First-principles data

K4BaTeBr4 (I4/m) | hybrid DFT (HSE06) | total spin moment 0.00 μB per formula unit
Mn3Co (#71) | DFT-PBEsol (remark: other calculations of this phase find no net moment) | magnetic moment 5.10 μB/formula unit
La2CuAlO6 (R32) | hybrid DFT (HSE06) | net moment per formula unit 0.00 μB
MoWFe2As4 (Pm) | HISS (remark: another spin order may be lower) | net magnetic moment 5.39 μB/formula unit
Y2Co2Ga (#127) | HISS (remark: doubtful: it relaxed to a cell whose proportions differ from the given one's by over 8%; another spin order may be lower) | magnetic moment per formula unit 2.37 μB
SrMnF5 (C2/c) | r2SCAN+U | total spin moment 0.00 μB per formula unit
HfCuSiAs (#129) | rev-vdW-DF2 | total magnetic moment per formula unit 0.00 μB
Y2Ge (#164) | DFT (r2SCAN) | total magnetic moment 0.00 μB per formula unit
Y3ScO6 (#206) | hybrid DFT (HSE06) | total spin moment 0.00 μB per formula unit
PdGeTe4 (#164) | rev-vdW-DF2 | net magnetic moment 0.00 μB per formula unit
YbCrTeO6 (#163) | r2SCAN+U | total magnetic moment 0.00 μB per formula unit
Y2Ni2S5 (P3) | r2SCAN+rVV10 | total magnetic moment 0.00 μB/formula unit
MnPTe3 (R-3) | r2SCAN+rVV10 (remark: other calculations of this phase find no net moment) | total magnetic moment 3.02 μB per formula unit
Ta3W (#71) | DFT (r2SCAN) | total spin moment 0.00 μB/formula unit
Rh2Cu (#140) | DFT-PBE (remark: another spin order may be lower) | magnetic moment 1.75 μB/formula unit
Cs3Al3Sb4 (#14) | DFT (r2SCAN) | net magnetic moment 0.00 μB per formula unit
MnCr2S4 (#2) | DFT-PBEsol | total spin moment per formula unit 0.00 μB
delafossite LuAgO2 (#166) | hybrid DFT (HSE06) | net moment 0.00 μB/formula unit
Mn3NbO6 (#1) | r2SCAN+rVV10 | total magnetic moment per formula unit 4.0 μB
alpha-quartz GeO2 (P3121) | DFT (LDA) | net magnetic moment 0.00 μB/formula unit
RbSbAsF7 (#1) | r2SCAN+D3 | magnetic moment per formula unit 0.00 μB
Ti4PdZnGa10 (#47) | DFT (r2SCAN) | total magnetic moment per formula unit 0.00 μB
Li2HCl3 (#166) | vdW-DF-cx | magnetic moment per formula unit 0.00 μB
TlSn2Br5 (I4/mcm) | r2SCAN+rVV10 | net magnetic moment 0.00 μB per formula unit